DFT results

| Compound | Symmetry | Case | Theory | Remark | Surface energy [J/m2] |
|---|---|---|---|---|---|
| (110) InNdSrO$_{4}$ surface | I4mm, tetragonal | - | r2SCAN meta-GGA | perhaps lowered by a distortion | 1.49 |
| (11-20) AlCu$_{6}$Co surface | R-3m, rhombohedral | 4.0 Å thick | EAM (force field) | - | 1.54 |
| RbScF4 | Pmmn | (201) surface | r2SCAN+rVV10 | - | 0.50 |
| Na4Pd2TeSe2S | Cm | (20-1) surface | r2SCAN+rVV10 | - | 0.48 |
| (11-20) Bi$_{3}$Pb$_{4}$ surface | P6$_{3}$/m, hexagonal | - | r2SCAN+rVV10 | - | 0.44 |
| (201) NaSn$_{6}$Ge$_{24}$MoTe$_{32}$ surface | Cm, monoclinic | - | r2SCAN+rVV10 | - | 0.38 |
| (110) Cu$_{2}$Pt$_{3}$Co surface | Pmm2, orthorhombic | 8.7 Å thick | r2SCAN meta-GGA | - | 1.58 |
| (010) Au$_{2}$NbTa surface | Cmm2, orthorhombic | 4.2 Å thick | PET-OMat-S (machine-learned potential) | - | 1.53 |
| (111) In$_{2}$Ni$_{2}$O$_{7}$ surface | Fd-3m, cubic | NM calculation | r2SCAN meta-GGA | may be polar | 1.76 |
| (10-2) IrScO$_{4}$ surface | P2$_{1}$/c, monoclinic | - | r2SCAN meta-GGA | - | 1.45 |
| BeV2O4 | P21/c | (11-2) surface | r2SCAN+U | - | 1.64 |
| Li4NpO5 | I4/m | (110) surface | r2SCAN meta-GGA | - | 0.59 |